Simulation summary

CaGaAl (P-6m2)
functional: DFT (r2SCAN)
formation enthalpy: -0.4 eV/atom

Cu3 Ga1 Y4 (#166)
functional: DFT (r2SCAN)
formation enthalpy: -0.3 eV/atom

Ba1 Cr2 O5 Pb1 (#29)
functional: r²SCAN+U
formation enthalpy: -2.3 eV/atom

Ir5 Ru4 (#139)
functional: GAM
formation enthalpy: 0.0 eV/atom

Mn1 O12 V5 (#5)
functional: r²SCANh
formation enthalpy: -2.6 eV/atom

Ag2 La1 Sn2 (#129)
functional: DFT (r2SCAN)
formation enthalpy: -0.4 eV/atom

Fe3Al2Si3O12 (Ia-3d)
functional: PBE0
formation enthalpy: -2.6 eV/atom
observed: formation enthalpy = -5265.5 kJ/mol, or -2.7287 eV/atom (almandine, 298 K, assessed for consistency with phase equilibria)

HfSiC2 (P3m1)
functional: DFT (PBEsol)
formation enthalpy: 0.0 eV/atom

ordered Mg₀.₅Cd₀.₂₅Zn₀.₂₅S (#38)
functional: DFT-LDA
formation enthalpy: -1.1 eV/atom

Rh5As2 (P63cm)
functional: r²SCAN+rVV10
formation enthalpy: -0.3 eV/atom

Cu1 Ga2 Li1 O4 (#187)
functional: DFT (r2SCAN)
formation enthalpy: -1.7 eV/atom

NiCu5SnGe (Pm)
functional: hybrid DFT (HSE06)
formation enthalpy: -0.1 eV/atom

Mg5FeO6 (C2/m)
functional: r²SCAN+U
formation enthalpy: -2.8 eV/atom

Sc2NiPd (Fm-3m)
functional: DFT (r2SCAN)
formation enthalpy: -0.7 eV/atom

Ga1 Sn1 Zn1 (#69)
functional: DFT (r2SCAN)
formation enthalpy: 0.2 eV/atom

Ir5Cu (P4/mmm)
functional: hybrid DFT (HSE06)
remark: doubtful: it includes the strain energy of another functional's geometry
formation enthalpy: 0.1 eV/atom